Computed values

Compound; Symmetry; Method; Calculated energy gap [eV]
CoTcF6; R-3; hybrid DFT (HSE06); 3.8